According to DFT-r2SCAN, Au7 Ca2 In1 in P4̄m2 has a volume of the unit cell of 216.7 Å³, a number of atoms in the cell of 10 and a volume per atom of 21.67 Å³.

According to DFT-PBEsol, Co1 Hf1 W1 in Fmmm has a volume of the unit cell of 360.9 Å³ and a number of atoms in the cell of 24.

At the DFT-r2SCAN level, TiNb in Cmmm shows a volume of the unit cell of 70.48 Å³ and a number of atoms in the cell of 4.

According to DFT-PBEsol, double perovskite Ba₂ScTaO₆ in Fm3̄m has a volume of the unit cell (Z = 4) of 551.1 Å³.

According to r²SCAN+U, cavoite (CaV₃O₇) has a volume of the unit cell (Z = 4) of 573.8 Å³.

At the MACE-MPA-0 (machine-learned potential) level, Co4 Mo1 in I4/m shows a volume of the unit cell (Z = 2) of 114.8 Å³.

At the r²SCAN0 level, Sr(N3)2 in Fddd shows a volume of the unit cell (56 atoms) of 827.1 Å³.

According to EAM (force field), Ni1 Pd2 Ta1 in I4/mmm (remark: doubtful: it relaxed to a cell whose proportions differ from the given one's by over 8%) has a volume of the unit cell (Z = 2) of 117.4 Å³.